Compound, Space group, Functional, Result
cubic Ni₂₀Ga₃B₆, Fm3̄m, r2SCAN meta-GGA, unit cell volume 1124 Å³; number of formula units Z 4
hexagonal V₂Pt₃Ir₃, P6̄m2, r2SCAN meta-GGA, unit cell volume (Z = 1) 113.4 Å³; volume per atom 14.17 Å³
Bi3AsS3, P21/m, HSE06 hybrid DFT, unit cell volume (Z = 2) 396.4 Å³
tetragonal Cu₄O₃, I4₁/amd, r²SCAN+D4, unit cell volume (Z = 4) 327.9 Å³
tetragonal BeZn₃Te₄, I4̄2m, r2SCAN meta-GGA, unit cell volume 431.4 Å³; number of atoms in the cell 16; volume per atom 26.96 Å³
tetragonal Cu₄Zn₂Al, I4/mmm, DFT (PBEsol), unit cell volume 188.1 Å³; number of formula units Z 2; volume per atom 13.44 Å³
trigonal Mg₂HgZn₃Te₆, P3m1, r2SCAN meta-GGA, unit cell volume 376.8 Å³; number of formula units Z 1
tetragonal zirconium germanate (ZrGeO₄), P4/nbm, DFT (PBEsol), unit cell volume (Z = 2) 123.1 Å³